Simulation summary

At the r²SCAN level, Ca2Pt4AlGe3 (space group P-4m2) shows an energy above the convex hull of 21 meV/atom, a cohesive energy E_c of 5.13 eV atom⁻¹, an electronic DOS g(E_F) of 0.54 per eV per atom, a Sommerfeld parameter γ from the bare DOS at E_F of 12.8 mJ/(mol K²), a ρ_calc of 9.90 g cm⁻³ and a ΔH_f (incl. SOC) of -0.901 eV atom⁻¹.